First-principles data

PBEsol+DMFT at 600 K with a fixed double counting predicts that θ-dinickel silicide (P6_3/mmc) has a spectral weight on magnetic ions normalised to the total at the poorer edge of the DMFT energy gap, assigned 0 if there is no gap or a broad band sets it of 0.00 %.